Computed values

Within DFT (PBE), B20 PtAl is found to have a unit cell volume (Z = 4) of 118.8 Å³. orthorhombic ScAl2B6 (#55) was studied in r2SCAN meta-GGA, where its unit cell volume (Z = 4) equals 324.7 Å³. Within r2SCAN meta-GGA, tetragonal Sn3Pb5O8 (#107) is found to have a unit cell volume of 629.6 Å³, a number of formula units Z of 2 and a volume per atom of 19.68 Å³. Within MACE-MPA-0 (machine-learned potential), trigonal BeZn5Te6 (#156) is found to have a unit cell volume of 344.0 Å³ and a number of atoms in the cell of 12. 15R-ZnS was studied in r2SCAN+D4, where its unit cell volume (hexagonal axes) equals 580.9 Å³, its number of atoms in the cell equals 30 and its volume per atom equals 19.36 Å³. trigonal SnSb4Se7 (#164) was studied in optB88-vdW, where its unit cell volume (Z = 1) equals 345.0 Å³. Within r2SCAN meta-GGA, cubic Ni3AlB (#221) is found to have a unit cell volume (Z = 1) of 53.60 Å³. tetragonal RuRh2Co2 (#139) was studied in DFT (PBEsol), where its unit cell volume equals 123.7 Å³, its number of formula units Z equals 2 and its volume per atom equals 12.37 Å³.